crystal  space group  functional  result
Cd2MgZnSe4  Pm, No. 6  DFT-PBEsol  unit-cell volume 209.3 Å³; number of atoms in the cell 8; volume per atom 26.16 Å³
TaRuCo2  P4/mmm, No. 123  DFT (LDA)  cell volume V 48.94 Å³; number of formula units Z 1
WHfO4  Cmmm  DFT-PBEsol  unit cell volume 141.9 Å³; number of atoms in the cell 12
Sr2In3N2  Cmcm, No. 63  DFT-r2SCAN  unit cell volume 585.8 Å³; number of formula units Z 4